Y2NiRhAl (space group Imm2) | r²SCAN | Al 3p electron count per atom (filled states): 2.3 | centroid of the occupied Al 3p PDOS (E_F = 0): -2.68 eV
K5Pr4Si4O16F (space group I-4) | r²SCAN | ordinary index of refraction n_o (E ⊥ c): 1.755 | refractive index for polarisation parallel to the c-axis: 1.760
Fe2GeO4 (space group Fd-3m) | r2SCAN+U | E_form: -1.72 eV/atom
CaZnOS (space group P63mc), -1.5% uniaxial strain along [11-20] | r²SCAN | min. optical phonon freq. at Γ (imag. as negative): 69.66 cm-1 | relative permittivity ε_r (electronic contribution, averaged over directions): 4.438 | n_avg (long-wavelength limit, mean over directions): 2.107
Mg14GaSn (space group Amm2) | r²SCAN | Sn 5p electron count per atom (filled states): 3.8 | centroid of the occupied Sn 5p PDOS (E_F = 0): -3.02 eV
ZnGaAlSe4 (space group I-4), positive charge carriers (holes) | HSE06 + spin-orbit coupling | Seebeck coefficient (1e+18 cm⁻³ doping, 300 K): 542 uV/K | Seebeck coefficient (1e+19 cm⁻³ doping, 300 K): 346 uV/K | Seebeck coefficient (1e+20 cm⁻³ doping, 300 K): 166 uV/K | Seebeck coefficient (1e+21 cm⁻³ doping, 300 K): 60 uV/K
KSc2Te3 (space group P-3m1) | r2SCAN+rVV10 | E_form: -1.43 eV/atom
monoclinic silicon diphosphate, T = 600 K | r²SCAN | median MFP of heat-carrying phonons: 5.2 nm | κ-weighted median phonon speed: 3.4 km/s | median relaxation time of heat-carrying phonons: 1.5 ps